Computed values

- Cd1 Se1 Te1 Zn1 (space group R3m): r2SCAN+rVV10 effective mass of holes in the a–b plane 0.38 m0, hole effective mass along [001] 1.6 m0
- K2Tl2ZnF6 (space group C2/m): DFT-r2SCAN mh at 7° to the (100) plane normal 1.6 m0, hole effective mass along b 2.1 m0, mh* (7° from c) 10 m0
- Cs3 S2 Ta1 Te2 (space group Fmm2): r2SCAN+rVV10 hole effective mass along b 1.0 m0, hole effective mass along [001] 1.6 m0
- Eu2 Ni1 O6 Zn1 (space group P2_1/c): r2SCAN+U hole mass 20° off [101] 6.3 m0, hole effective mass along b 11 m0, hole mass 15° off [10−1] 14 m0
- Co1 I1 K1 O6 (space group P312): DFT-r2SCAN effective mass of holes in the a–b plane 12 m0
- Bi3 Co3 Mg1 Nb2 (space group Cc): DFT-r2SCAN mh* (7° from c) 1.6 m0, hole effective mass along b 8.2 m0, mh at 7° to the (100) plane normal 10 m0
- Br6 Cd1 K1 La1 (space group P-31c): r2SCAN+rVV10 effective mass of holes in the a–b plane 9.1 m0, hole effective mass along [001] 6.0 m0
- Cs2 Se2 Te1 Ti1 (space group Cmcm): r2SCAN+rVV10 hole effective mass along [001] 0.30 m0, hole effective mass along b 1.2 m0, mh* along a 13 m0